Computed values

| Formula | Symmetry | Functional | Result |
|---|---|---|---|
| AgHf4In | No. 12 | PET-OMAD-S (machine-learned potential) | volume of the unit cell 249.6 Å³; number of formula units Z 2 |
| TiTa2NbC4 | Pmm2 | HSE06 | volume of the unit cell 86.24 Å³; number of atoms in the cell 8 |
| AsCa4Li4Sb3 | No. 189 | r²SCAN+rVV10 | volume of the unit cell 863.3 Å³; number of formula units Z 3 |
| Ba5Ge2N6 | No. 15 | r²SCAN | volume of the unit cell (Z = 4) 1053 Å³ |
| HgPbS2 | No. 38 | vdW-DF-C09 | volume of the unit cell (Z = 2) 194.4 Å³ |
| ordered Cd0.2Zn0.8Te | No. 4 | r²SCAN | volume of the unit cell 596.2 Å³; number of atoms in the cell 20 |
| copper germanium sulfide (Cu2GeS3) | No. 8 | PBEsol | volume of the unit cell (24 atoms) 435.8 Å³ |
| In2N4ScY | No. 11 | PBEsol | volume of the unit cell 202.3 Å³; number of formula units Z 2 |
| GeHfO8Sn2 | No. 71 | SevenNet-l3i5 (machine-learned potential) | volume of the unit cell 287.4 Å³; number of formula units Z 2; volume per atom 11.97 Å³ |
| Mo3P2V3 | No. 23 | r²SCAN | volume of the unit cell 437.1 Å³; number of atoms in the cell 32 |
| YVPd6 | P4/mmm | r²SCAN | volume of the unit cell (Z = 1) 126.8 Å³ |
| silver indium selenide (AgInSe2) | No. 166 | r²SCAN+D3(BJ) | volume of the unit cell (hexagonal axes, 12 atoms) 265.2 Å³ |
| BrCl2Cs3 | No. 164 | PET-OMat-S (machine-learned potential) | volume of the unit cell (Z = 1) 278.2 Å³ |
| HfO6PbSr2 | No. 123 | SevenNet-0 (machine-learned potential) | volume of the unit cell (Z = 1) 149.0 Å³; volume per atom 14.90 Å³ |
| CCo3Sc | No. 221 | PET-OMat-S (machine-learned potential) | volume of the unit cell (5 atoms) 55.16 Å³ |
| Th2Zn | No. 140 | r²SCAN | volume of the unit cell (12 atoms) 322.9 Å³; volume per atom 26.91 Å³ |
| TiSnO4 | Cmmm | r²SCAN+rVV10 | volume of the unit cell (Z = 2) 134.2 Å³ |
| CoSn4 | No. 68 | HSE06 | volume of the unit cell (Z = 4) 434.5 Å³ |
| CdSeTeZn | No. 156 | SevenNet-l3i5 (machine-learned potential) | volume of the unit cell (4 atoms) 119.3 Å³ |
| BaPbTi2O6 | I4mm | PBEsol | volume of the unit cell (20 atoms) 253.8 Å³ |
| Ca2SSe | No. 123 | PET-OMat-S+D3(BJ) (machine-learned potential) | volume of the unit cell 95.70 Å³; number of formula units Z 1 |
| GeMg2O6Sn | No. 146 | BLYP | volume of the unit cell (hexagonal axes) 343.8 Å³; number of formula units Z 3 |
| cadmium silicon phosphide (CdSiP2) | No. 122 | SevenNet-l3i5 (machine-learned potential) | volume of the unit cell (Z = 4) 347.3 Å³ |
| As6OS2Sn9 | No. 157 | r²SCAN | volume of the unit cell 428.4 Å³; number of formula units Z 1; volume per atom 23.80 Å³ |
| GeSe2Sn2Te | No. 156 | r²SCAN | volume of the unit cell 169.3 Å³; number of formula units Z 1 |
| AlC3Hf5Si | No. 160 | PBEsol | volume of the unit cell (hexagonal axes, Z = 3) 452.1 Å³ |
| B2 NiZr | - | PBE | volume of the unit cell (2 atoms) 33.12 Å³ |
| ScB5P6 | Amm2 | GFN1-xTB (tight binding) | volume of the unit cell 368.5 Å³; number of atoms in the cell 24 |
| CdO4Sn2Zn | No. 99 | rVV10 | volume of the unit cell 129.1 Å³; number of atoms in the cell 8; volume per atom 16.14 Å³ |
| Ti2PtAl3 | R-3m | HSE06 | volume of the unit cell (hexagonal axes) 279.0 Å³; number of atoms in the cell 18 |
| ZrTc2 | Fd-3m | PBEsol | volume of the unit cell 399.4 Å³; number of formula units Z 8 |
| Zn2Al2N2SO | Pm | SevenNet-l3i5 (machine-learned potential) | volume of the unit cell (Z = 1) 106.2 Å³ |